Computed values

According to MPB, on r2SCAN+rVV10 with the gap of HSE06, wurtzite CdSe in P6_3mc has a smallest distance between the centers of two waveguides for 1550 nm light of 1627 nm.

According to MPB, on r2SCAN with the gap of HSE06, CuGa3P2Se2 in P-4m2 has a smallest distance between the centers of two waveguides for 1550 nm light of 1265 nm.